First-principles data

| Crystal | Symmetry | Theory | Remark | Result |
|---|---|---|---|---|
| trigonal Ge5Sn | #164 | DFT (r2SCAN) | metallic, and in good metals electrons carry most of the heat; the lattice part leaves out scattering by electrons, so may be too high | frequency of the lowest Γ-point optical mode (negative values denote imaginary frequencies) 36.14 1/cm; orientation-averaged phonon thermal conductivity at 300 K 25.32 W/(m K); lattice thermal conductivity perpendicular to the c axis at 300 K 29.76 W/(m K); mean phonon thermal conductivity κ_ph at 300 K, excluding phonon-isotope scattering 27.99 W/(m K) |
| hexagonal BeO(11-20) on top of cubic Ag2O(110) | - | r2SCAN+rVV10 with HSE06 band edges | - | ΔE_v (BeO relative to Ag2O) -2.70 eV; ΔE_c (BeO relative to Ag2O) 5.87 eV |